crystal	symmetry	theory	remark	result
hcp Au	P63/mmc	SG4	-	conventional cell volume 33.91 Å³; number of atoms in the cell 2; volume per atom 16.95 Å³
PtPd2	I4/mmm, tetragonal	DFT-r2SCAN	-	unit cell volume (Z = 2) 90.40 Å³
MnGeTe3	Cc	DFT-r2SCAN	-	cell volume V (20 atoms) 661.8 Å³
CoFe	R-3m, rhombohedral	PET-OMat-S (machine-learned potential)	-	cell volume V (hexagonal axes) 68.87 Å³; number of atoms in the cell 6; volume per atom 11.48 Å³
trigonal BaSi2	P-3m1, trigonal	r²SCAN+rVV10	-	volume of the conventional unit cell 75.66 Å³; number of atoms in the cell 3
In2NbPO8	Amm2	PET-MAD-S 1.6+D3(BJ) (machine-learned potential)	-	cell volume V 315.5 Å³; number of formula units Z 2
Ti3Nb3Pt2	Pmm2, orthorhombic	DFT (LDA)	-	conventional cell volume (Z = 1) 127.9 Å³
Co4HfTaGe4	Cmmm	DFT-PBEsol	-	volume of the conventional unit cell (Z = 2) 274.4 Å³; volume per atom 13.72 Å³
C7H7N5	P21/c	r²SCAN+rVV10	-	unit cell volume (76 atoms) 727.3 Å³
HfSnN2	R3m, rhombohedral	DFT-r2SCAN	-	unit cell volume (hexagonal axes) 194.3 Å³; number of formula units Z 3; volume per atom 16.19 Å³
Ag2HgSnS3Te	Cm, monoclinic	DFT-r2SCAN	-	cell volume 426.3 Å³; number of formula units Z 2
Rh6NiPt	Cmmm, orthorhombic	HSEsol	doubtful	volume of the conventional unit cell (16 atoms) 212.2 Å³
O3-NaRhO2	-	DFT-PBE	-	cell volume (hexagonal axes) 134.6 Å³; number of atoms in the cell 12
FeBrF	Cmmm, orthorhombic	r²SCAN+rVV10	-	cell volume 206.2 Å³; number of formula units Z 4
ScCuOS	Pmm2, orthorhombic	DFT-PBE	-	volume of the conventional unit cell (4 atoms) 60.05 Å³; volume per atom 15.01 Å³
LiInSb2	P-42_1m, tetragonal	DFT-r2SCAN	-	unit cell volume (Z = 2) 214.9 Å³